Computed values

* YBiTe (No. 129): r2SCAN+rVV10 (remark: metallic, and in good metals electrons carry most of the heat) Pugh's ratio B/G 1.82, longitudinal wave velocity 3.71 km/s, vt 2.09 km/s, average sound speed v_avg 2.32 km/s, Debye temperature 224 K, minimal lattice thermal conductivity (k_min) 0.46 W m⁻¹ K⁻¹
* Ba2Sn2Ge (No. 12): r2SCAN meta-GGA elastic modulus c55 15.6 GPa, elastic modulus c15 3.5 GPa, elastic modulus c35 -4.7 GPa
* AlVO4 (No. 12), aluminum vacancy defect: r2SCAN with HSE06 band edges (remark: further charges may be stable) FWHM at 300 K of the luminescence from electron capture by a centre of charge +1 0.57 eV
* In2SiO5 (Pnnm): r2SCAN meta-GGA frequency-pressure slope of the highest phonon mode 5.9 cm-1/GPa, Gruneisen parameter of the highest phonon mode 0.64, minimum Grüneisen coefficient of vibrational modes with wavenumbers of at least 50 cm-1 -2.2, bulk modulus (K) 109 GPa
* Ga2SiSe (No. 122), at 300 K: r2SCAN meta-GGA 50% thermal conductivity accumulation frequency 50 cm⁻¹, 90% thermal conductivity accumulation frequency 120 cm⁻¹
* K3Np(PO4)2 (No. 11): r2SCAN meta-GGA formation energy -2.7 eV per atom
* CaAu2Sn (No. 194): r2SCAN meta-GGA Fermi-level density of states g(EF) in the presence of SOC 0.47 per eV per atom
* Zr6NiSn2 (No. 189): r2SCAN meta-GGA V/N 22 Å³ per atom
* ordered Cd0.5Zn0.5Se (No. 115), zinc vacancy defect: r2SCAN+rVV10 with HSE06 band edges (remark: further charges may be stable) unpaired electron number in the q = +2 state 0.00, unpaired electron number in the q = -1 state 1, unpaired electron number in the q = -2 state 0.00
* Nb2IrPt5 (No. 139): HSE12s min. optical phonon freq. at Γ (imag. as negative) 61.38 cm⁻¹
* In6PSb5 (No. 156): PET-MAD-S 1.6 (machine-learned potential) min. optical phonon freq. at Γ (imag. as negative) 22.18 cm⁻¹, orientation-averaged phonon thermal conductivity at 300 K 8.808 W m⁻¹ K⁻¹, κL perpendicular to c at 300 K 9.272 W m⁻¹ K⁻¹, c-axis lattice thermal conductivity at 300 K 7.880 W m⁻¹ K⁻¹, mean κ_lat of the monoisotopic crystal at T = 300 K 8.848 W m⁻¹ K⁻¹
* Si(110)/Au3Cu interface: r2SCAN with HSE06 band edges (remark: this method failed its lab check) Ec − EF at the interface 0.64 eV, EF − Ev at the interface 0.47 eV
* Na2FeIO6 (No. 14): HSE06 hybrid DFT calculated lowest direct bandgap 3.21 eV, calculated SOC-corrected band gap 2.99 eV
* ZrCrRuAl (F-43m): r2SCAN meta-GGA distance to the convex hull 13 meV/atom, crystal binding energy relative to isolated atoms 5.31 eV per atom, density 7.16 g/cm³
* K3GeO3(NH2) (P-1): r2SCAN meta-GGA cv at 298 K 0.694 J/g·K
* ordered Sr0.25Ca0.75Ag (No. 123): r2SCAN meta-GGA plasma frequency 5.55 eV, root mean square (RMS) electron velocity on the Fermi surface 6.43 ×10⁵ m/s, λ × ρ0 11.3 ×10⁻¹⁶ Ω m², minimum plasma energy ħω_p 5.41 eV, ħω_p (max) 5.61 eV, resistivity × MFP along the best axis 11.1 ×10⁻¹⁶ Ω m²